{"compound": "GaPtLaN", "space_group": "P4/nmm", "method": "r2SCAN", "cell volume (8 atoms) [Å³]": 141.2, "volume per atom [Å³]": 17.65}
{"compound": "ZrSi3C4", "space_group": "P3m1", "method": "PBEsol", "cell volume [Å³]": 187.3, "number of formula units Z": 2}
{"compound": "MgCaS2", "space_group": "P4/mmm", "method": "PBEsol", "cell volume [Å³]": 80.31, "number of formula units Z": 1}
{"compound": "CoNi2Ir", "space_group": "P2/m", "method": "r2SCAN", "cell volume (Z = 1) [Å³]": 46.96}
{"compound": "MgTaPtAu", "space_group": "P4mm", "method": "PBEsol", "cell volume (4 atoms) [Å³]": 65.49}
{"compound": "MoCo5", "space_group": "P-62m", "method": "PBEsol", "cell volume (Z = 1) [Å³]": 65.15}
{"compound": "Cu3Rb2O4", "space_group": "R-3m", "method": "r2SCAN", "cell volume (hexagonal axes, 27 atoms) [Å³]": 447.4}
{"compound": "CdK2SiSe4", "space_group": "I-42m", "method": "HSE06", "cell volume (Z = 2) [Å³]": 446.3}
{"compound": "InAlCoMn", "space_group": "Imma", "method": "PBE", "cell volume [Å³]": 230.7, "number of atoms in the cell": 16, "volume per atom [Å³]": 14.42}
{"compound": "Ba7H12At2", "space_group": "P-6", "method": "r2SCAN", "cell volume (21 atoms) [Å³]": 454.6}
{"compound": "iridium monosilicide", "space_group": "P4/nmm", "method": "LDA", "cell volume [Å³]": 53.94, "number of atoms in the cell": 4, "volume per atom [Å³]": 13.48}
{"compound": "MgCu2-type Pt2Ce", "method": "r²SCANh", "cell volume [Å³]": 467.5, "number of formula units Z": 8}
{"compound": "HgPb3Sn2Te6", "space_group": "C2/m", "method": "r2SCAN", "cell volume [Å³]": 788.6, "number of atoms in the cell": 24}
{"compound": "InS", "space_group": "C2/m", "method": "PBE+D3(BJ)", "cell volume [Å³]": 183.9, "number of atoms in the cell": 8}
{"compound": "IrCa", "space_group": "I41/amd", "method": "r2SCAN", "cell volume (16 atoms) [Å³]": 387.7}
{"compound": "Cu3SrO4", "space_group": "Pm-3n", "method": "PBEsol", "cell volume (Z = 2) [Å³]": 180.2}
{"compound": "BiHfTe", "space_group": "R-3m", "method": "r²SCAN+D3(BJ)", "cell volume (hexagonal axes) [Å³]": 532.6, "number of formula units Z": 6}
{"compound": "HfCu2MgTe4", "space_group": "I-42m", "method": "WC", "cell volume [Å³]": 466.6, "number of atoms in the cell": 16}
{"compound": "ZrHf4C4O", "space_group": "R3m", "method": "MACE-MPA-0 (machine-learned potential)", "cell volume (hexagonal axes) [Å³]": 375.9, "number of formula units Z": 3, "volume per atom [Å³]": 12.53}
{"compound": "C8H19AlCl2N2", "space_group": "P21", "method": "r²SCAN+rVV10", "cell volume (64 atoms) [Å³]": 597.1}
{"compound": "Al3In2N4Sb", "space_group": "Imm2", "method": "PET-OMat-S (machine-learned potential)", "cell volume [Å³]": 308.2, "number of formula units Z": 2}
{"compound": "Cd7MgTe8", "space_group": "I-42m", "method": "r2SCAN", "cell volume [Å³]": 1122, "number of atoms in the cell": 32, "volume per atom [Å³]": 35.05}
{"compound": "PtMnLi", "space_group": "P4/mmm", "method": "r2SCAN", "cell volume [Å³]": 172.9, "number of formula units Z": 4}
{"compound": "monoclinic GaAlO3", "space_group": "C2/m", "method": "LDA", "cell volume [Å³]": 199.7, "number of formula units Z": 4}